Task: estimate the DFT-r2SCAN result for monoclinic Rb2KYF6.
Answer: cell volume V (20 atoms) 395.0 Å³

Q: What does PET-OMAD-S (machine-learned potential) give for In2GaAlAs4 [P-4m2, tetragonal]?
A: The cell volume V (8 atoms) is 203.3 Å³.